First-principles data

[DFT-r2SCAN] Ca₃GaAlGe₂ (Imm2): plasma frequency = 2.66 eV, Fermi velocity v_F (rms) = 5.27 ×10⁵ m/s, ρ·λ = 37.7 ×10⁻¹⁶ Ω m², minimum plasma energy ħω_p = 1.07 eV, maximum Drude plasma frequency = 3.21 eV, electrical resistivity times electron mean free path (ρ·λ) for transport along the best axis = 22.9 ×10⁻¹⁶ Ω m²
[DFT-r2SCAN] Mg₂HfPt₃ (P-3m1): plasma frequency = 5.75 eV, Fermi velocity v_F (rms) = 6.90 ×10⁵ m/s, ρ·λ = 10.8 ×10⁻¹⁶ Ω m², minimum plasma energy ħω_p = 5.61 eV, maximum Drude plasma frequency = 5.81 eV, electrical resistivity times electron mean free path (ρ·λ) for transport along the best axis = 10.6 ×10⁻¹⁶ Ω m²
[DFT-r2SCAN] Hf₂Ni₂Ga (P4/mbm): plasma frequency = 3.90 eV, Fermi velocity v_F (rms) = 4.15 ×10⁵ m/s, ρ·λ = 14.6 ×10⁻¹⁶ Ω m², minimum plasma energy ħω_p = 2.50 eV, maximum Drude plasma frequency = 5.74 eV, electrical resistivity times electron mean free path (ρ·λ) for transport along the best axis = 7.32 ×10⁻¹⁶ Ω m²
[DFT-r2SCAN] Ag8Au2Zn (C2/m): plasma frequency = 7.59 eV, Fermi velocity v_F (rms) = 12.1 ×10⁵ m/s, ρ·λ = 10.8 ×10⁻¹⁶ Ω m², minimum plasma energy ħω_p = 7.39 eV, maximum Drude plasma frequency = 7.74 eV, electrical resistivity times electron mean free path (ρ·λ) for transport along the best axis = 10.5 ×10⁻¹⁶ Ω m²
[r2SCAN+rVV10] In₅Te₆ (C2/m): plasma frequency = 4.01 eV, Fermi velocity v_F (rms) = 8.67 ×10⁵ m/s, ρ·λ = 28.0 ×10⁻¹⁶ Ω m², minimum plasma energy ħω_p = 3.84 eV, maximum Drude plasma frequency = 4.30 eV, electrical resistivity times electron mean free path (ρ·λ) for transport along the best axis = 24.6 ×10⁻¹⁶ Ω m²
[DFT-r2SCAN] Pd₅BiAs (P4/mmm): plasma frequency = 4.40 eV, Fermi velocity v_F (rms) = 4.23 ×10⁵ m/s, ρ·λ = 12.8 ×10⁻¹⁶ Ω m², minimum plasma energy ħω_p = 4.29 eV, maximum Drude plasma frequency = 4.45 eV, electrical resistivity times electron mean free path (ρ·λ) for transport along the best axis = 11.8 ×10⁻¹⁶ Ω m²
[DFT-r2SCAN] LaNi₂BiAs (P4/nmm): plasma frequency = 3.55 eV, Fermi velocity v_F (rms) = 5.04 ×10⁵ m/s, ρ·λ = 20.6 ×10⁻¹⁶ Ω m², minimum plasma energy ħω_p = 2.51 eV, maximum Drude plasma frequency = 3.97 eV, electrical resistivity times electron mean free path (ρ·λ) for transport along the best axis = 16.2 ×10⁻¹⁶ Ω m²
[DFT-r2SCAN] Sc₂Ti₄Al₃N₃ (C2/c): plasma frequency = 2.33 eV, Fermi velocity v_F (rms) = 2.74 ×10⁵ m/s, ρ·λ = 26.9 ×10⁻¹⁶ Ω m², minimum plasma energy ħω_p = 1.61 eV, maximum Drude plasma frequency = 2.86 eV, electrical resistivity times electron mean free path (ρ·λ) for transport along the best axis = 19.0 ×10⁻¹⁶ Ω m²